Calculated properties

Calculations on YMn2AlO2(BO3)2 [Pc] with r²SCAN+U yield a VB1–VB2 splitting in the spin channel of the VBM of 0.00 eV.

With r²SCAN+U, we obtain for Cs4Rb2ZnFeO5 [Cm] a VB1–VB2 splitting in the spin channel of the VBM of 0.02 eV.

With r²SCAN+U+rVV10, we obtain for Cs2MnI2Cl2 [C2/m] a VB1–VB2 splitting in the spin channel of the VBM of 0.17 eV.

Calculations on Cs2TlCeF6 [Fm-3m] with r²SCAN+U yield a VB1–VB2 splitting in the spin channel of the VBM of 2.66 eV and an energy offset to the valence-band maximum of the other spin channel of 2.63 eV.

With r²SCAN+U, we obtain for Sr2YUO6 [P21/c] a VB1–VB2 splitting in the spin channel of the VBM of 0.00 eV and an energy offset to the valence-band maximum of the other spin channel of 1.34 eV.

With r²SCAN+U, we obtain for CrVO4-type TiPO4 a VB1–VB2 splitting in the spin channel of the VBM of 0.00 eV.

Calculations on Rb2NaUSe4 [P2/m] with r²SCAN+rVV10 yield a VB1–VB2 splitting in the spin channel of the VBM of 0.05 eV.

Calculations on KLi6RuO6 [R-3m] with r²SCAN yield a VB1–VB2 splitting in the spin channel of the VBM of 0.00 eV.

Calculations on Cs2MnPo2 [Ibam] with r²SCAN+rVV10 yield a VB1–VB2 splitting in the spin channel of the VBM of 0.04 eV.

With r²SCAN+rVV10, we obtain for Cd3MnS4 [P-43m] a VB1–VB2 splitting in the spin channel of the VBM of 0.00 eV.

With r²SCAN+U, we obtain for VP4O12 [C2/c] a VB1–VB2 splitting in the spin channel of the VBM of 0.00 eV.

With r²SCAN+U, we obtain for Ac2U2O7 [Fd-3m] a VB1–VB2 splitting in the spin channel of the VBM of 0.00 eV.

Calculations on Fr2TlFeO4 [I-4] with r²SCAN+U yield a VB1–VB2 splitting in the spin channel of the VBM of 0.02 eV.

With r²SCAN+U, we obtain for PbFeNpO6 [P-31c] a VB1–VB2 splitting in the spin channel of the VBM of 0.00 eV.

Calculations on Rb2Mn(SeO4)2·6H2O [P21/c] with r²SCAN+U yield a VB1–VB2 splitting in the spin channel of the VBM of 0.00 eV and an energy offset to the valence-band maximum of the other spin channel of 1.85 eV.

Calculations on Li3Y3VS8 [R-3m] with r²SCAN yield a VB1–VB2 splitting in the spin channel of the VBM of 0.00 eV.

Calculations on Co3Ti(PO4)4 [Pm] with r²SCAN+U yield a VB1–VB2 splitting in the spin channel of the VBM of 0.26 eV.

Calculations on SrNiOS [P4/nmm] with r²SCAN yield a VB1–VB2 splitting in the spin channel of the VBM of 0.37 eV.

Calculations on IrBrCl6 [C2/c] with r²SCAN+rVV10 yield a VB1–VB2 splitting in the spin channel of the VBM of 0.00 eV.

Calculations on Sr3NbV2O9 [P2] with r²SCAN+U yield a VB1–VB2 splitting in the spin channel of the VBM of 0.00 eV.

With r²SCAN, we obtain for NaLi2GdBi2 [P-3m1] a VB1–VB2 splitting in the spin channel of the VBM of 0.22 eV.

With r²SCAN, we obtain for K3NaPd2F9 [P-3m1] a VB1–VB2 splitting in the spin channel of the VBM of 0.02 eV.

With r²SCAN, we obtain for Rb3YbF6 [P21/c] a VB1–VB2 splitting in the spin channel of the VBM of 0.00 eV and an energy offset to the valence-band maximum of the other spin channel of 0.98 eV.

With r²SCAN+rVV10, we obtain for Cs3La2CeS6 [C2/m] a VB1–VB2 splitting in the spin channel of the VBM of 2.04 eV and an energy offset to the valence-band maximum of the other spin channel of 2.02 eV.

Calculations on KCuPdF6 [P2] with r²SCAN yield a VB1–VB2 splitting in the spin channel of the VBM of 0.27 eV.

With r²SCAN+U, we obtain for α-CoSO4 a VB1–VB2 splitting in the spin channel of the VBM of 0.00 eV.

Calculations on Ra2BiAmO6 [C2/m] with r²SCAN yield a VB1–VB2 splitting in the spin channel of the VBM of 0.25 eV.

With r²SCAN, we obtain for SrMnPoO6 [P312] a VB1–VB2 splitting in the spin channel of the VBM of 0.07 eV.

Calculations on SrCuF4 [I41/a] with r²SCAN yield a VB1–VB2 splitting in the spin channel of the VBM of 0.00 eV.

Calculations on KCoO2 [P4/nmm] with r²SCAN+U yield a VB1–VB2 splitting in the spin channel of the VBM of 0.43 eV.

Calculations on MnSbTe2I [C2/m] with r²SCAN+rVV10 yield a VB1–VB2 splitting in the spin channel of the VBM of 0.01 eV.

With r²SCAN+U+rVV10, we obtain for MnC2O4·2H2O [C2/c] a VB1–VB2 splitting in the spin channel of the VBM of 0.00 eV.